Simulation summary

compound & symmetry & functional & electrons per atom (filled shells, Mn 3d) & band centre from the valence band top (filled shells, Mn 3d) [eV] & electrons per atom (filled shells, H 1s) & band centre from the valence band top (filled shells, H 1s) [eV] & electrons per atom (filled shells, S 3p) & band centre from the valence band top (filled shells, S 3p) [eV] \\
\hline
MnH2S2 & C2/m & r2SCAN+rVV10 & 5.3 & -3.67 & 1.0 & -5.00 & 4.5 & -3.25 \\